First-principles data

DFT-PBEsol gives the Sc-Zn-Cd-Ga compound Sc4ZnCdGa2 in P4/mmm a unit cell volume of 150.6 Å³ and a number of formula units Z of 1. DFT-r2SCAN gives cerium osmium boride (CeOs2B2) in Fddd a unit cell volume of 596.8 Å³, a number of formula units Z of 8 and a volume per atom of 14.92 Å³. r²SCAN+U predicts that cesium barium nickel oxide (CsBaNiO3) in P2_1/m has a unit cell volume of 236.5 Å³ and a number of atoms in the cell of 12. PET-MAD-S 1.6 (machine-learned potential) predicts that Ba2CdF6 in I4/mmm has a unit cell volume (18 atoms) of 299.2 Å³. MACE-MPA-0+D3(BJ) (machine-learned potential) gives lutetium gallium indium oxide (Lu2GaInO6) in P-6m2 a unit cell volume of 128.5 Å³, a number of formula units Z of 1 and a volume per atom of 12.85 Å³. DFT-r2SCAN predicts that Sr2MgMn2P2O2 in I-4m2 has a unit cell volume of 311.9 Å³ and a number of atoms in the cell of 18. PET-MAD-S 1.6 (machine-learned potential) predicts that ZrW2N3 in R32 has a unit cell volume (hexagonal axes) of 386.7 Å³, a number of formula units Z of 6 and a volume per atom of 10.74 Å³. SevenNet-l3i5+D3(BJ) (machine-learned potential) predicts that Al2BiPO8 in P222 has a unit cell volume (12 atoms) of 181.3 Å³.